First-principles data

| formula | symmetry | case | theory | remark | result |
|---|---|---|---|---|---|
| CaZnOS (calcium zinc oxysulfide) | P63mc | rubidium on the calcium site (RbCa) | r2SCAN, against HSE06's band edges | - | acceptor level position above Ev 0.65 eV; energy separation between the deepest defect level and the nearest band edge 0.65 eV; photon energy ħω_max at the maximum of the defect emission band 2.70 eV; classical capture barrier 2.64 eV |
| ZnSrOTe | P63mc | copper on the zinc site (CuZn) | r2SCAN, against HSE06's band edges | - | acceptor level position above Ev 1.00 eV; energy separation between the deepest defect level and the nearest band edge 1.00 eV |
| Ga4InSb5 | R3m | copper on the indium site (CuIn) | r2SCAN+rVV10, against HSE06's band edges | - | acceptor level position above Ev 0.07 eV; energy separation between the deepest defect level and the nearest band edge 0.07 eV |
| ZnMgSeS | P3m1 | silver on the magnesium site (AgMg) | r2SCAN, against HSE06's band edges | - | acceptor level position above Ev 0.89 eV; energy separation between the deepest defect level and the nearest band edge 0.89 eV |
| AlZnMgCuSe4 | I-4 | lithium on the magnesium site (LiMg) | a hydrogen-like model (on r2SCAN's band mass) | a hydrogen-like estimate | acceptor level position above Ev 0.19 eV; energy separation between the deepest defect level and the nearest band edge 0.19 eV |
| ZnBeSi2As4 | I-4 | lithium on the zinc site (LiZn) | a hydrogen-like model (on r2SCAN's band mass) | a hydrogen-like estimate | acceptor level position above Ev 0.05 eV; energy separation between the deepest defect level and the nearest band edge 0.05 eV |
| Cd4TeSe3 | Pmm2 | C on Te's site | r2SCAN+rVV10, against HSE06's band edges | - | acceptor level position above Ev 0.29 eV; energy separation between the deepest defect level and the nearest band edge 0.29 eV; photon energy ħω_max at the maximum of the defect emission band 0.69 eV; classical capture barrier 0.38 eV |
| Pb2SbI | R-3m | oxygen at an interstitial site (O_i) | a hydrogen-like model (on r2SCAN+rVV10's band mass) | a hydrogen-like estimate | acceptor level position above Ev 0.00 eV; energy separation between the deepest defect level and the nearest band edge 0.00 eV |
| ZrAlCuSiN4 | Pc | carbon on the nitrogen site (CN) | r2SCAN, against HSE06's band edges | - | acceptor level position above Ev 1.17 eV; energy separation between the deepest defect level and the nearest band edge 1.17 eV |